Within r2SCAN+rVV10, Sc₄GaTe₃ in P2/c is found to have an a* − b* of -2.5.
Within DFT (r2SCAN), KBaGa in P-3m1 is found to have an a* − b* of -6.3.